Simulation summary

Compound	Symmetry	Theory	Result
Ag2 Au1 Sn3	Fmm2	PBE+D3(BJ)	unit cell volume (Z = 4) 521.9 Å³
L12 Au<sub>3</sub>Cu	-	PBEsol	unit-cell volume 62.71 Å³; number of atoms in the cell 4
Mg1 P2 Zn2	P-3m1	HSE06	cell volume 87.45 Å³; number of atoms in the cell 5
Co2 Li1 V1	Fm-3m	PBE	cell volume (Z = 4) 174.9 Å³
La2Zn5Al3	P-4m2	r²SCAN+SOC	unit cell volume (10 atoms) 199.0 Å³
CaMnSb2	P4/nmm	r²SCAN+rVV10	conventional cell volume (Z = 2) 204.8 Å³; volume per atom 25.60 Å³
Al3 Cu3 Pt2	Pn-3m	r²SCAN	cell volume 214.6 Å³; number of atoms in the cell 16
Zr3Ni2PtAl3	P-62m	r²SCAN	unit-cell volume (9 atoms) 148.7 Å³
C1 Si7	Cm	PET-OMat-S (machine-learned potential)	cell volume 279.8 Å³; number of formula units Z 2
CsNa2As	Fm-3m	r²SCAN+rVV10	unit-cell volume 448.0 Å³; number of formula units Z 4
Ag2 Ca5 Sb1	I4/mcm	r²SCAN	volume of the unit cell 952.0 Å³; number of atoms in the cell 32; volume per atom 29.75 Å³
rock salt GaTe	-	PET-OMat-S (machine-learned potential)	cell volume 207.8 Å³; number of formula units Z 4